LaPdGa6 in P4/mmm / r2SCAN meta-GGA / λ at the reflectance dip: 670 nm / reflectivity at the bottom of the spectral dip: 54 %
γ-InSe in R3m, -1% uniaxial strain along [1-100] / rev-vdW-DF2 / strain energy E_s: 0.491 meV atom⁻¹ / uniaxial stress (tension positive): -0.517 GPa
lead gallium oxide PbGa2O4 in Ama2, orthorhombic, temperature: 300 / HSE06 hybrid DFT / κ_L,c (300 K, BTE, HSE06): 0.85 W m⁻¹ K⁻¹
CsBF4 in Pnma, Sr on Cs's site / r²SCAN with HSE06 band edges (remark: further charges may be stable) / (1+/0) CTL above the VBM: 8.56 eV / (1+/0) CTL below the CBM: 1.48 eV
Mg6SSe2Te3 in Pm, monoclinic / r2SCAN meta-GGA / total (electronic + ionic) dielectric constant: 7.2
RhCuGa2 intermetallic in Cmme, orthorhombic, (221) facet / r²SCAN+rVV10 / work function Φ: 4.64 eV
PI3 (phosphorus triiodide) in P6_3, hexagonal / r²SCAN+rVV10 / calculated density: 4.33 g cm⁻³ / cohesive energy (E_coh): 2.03 eV/atom; vs experimental value: density = 4.18 g/cm³ (hexagonal, X-ray density)
lithium hafnium sulfide Li2HfS3 in C2/c, monoclinic / r2SCAN meta-GGA / r²SCAN energy gap without spin-orbit interaction: 1.74 eV
BiO6PtTe in P-31c, trigonal / r2SCAN meta-GGA / shear modulus of elasticity: 51.0 GPa / elastic modulus (E): 136 GPa / Poisson's ratio: 0.34 / calculated density: 8.41 g cm⁻³ / bulk modulus under hydrostatic loading: 130 GPa / elastic anisotropy (universal index): 0.67
CdSe in R-3m / r²SCAN+D3(BJ) / electron band mass: 0.16 m₀; vs experimental value: CdSe (P63mc): electron mass = 0.13 m_e (at Γ)
rubidium strontium iridium hydride RbSrIrH6 in F-43m, cubic, on the lattice of CsSrIrH6 / HSE06+BSE / lowest optically allowed excitonic transition energy: 3.446 eV / refractive index at 589 nm including excitonic effects: 2.046
MoCoRhCu intermetallic in I-4m2, tetragonal / HSE03 / bulk elastic modulus: 258 GPa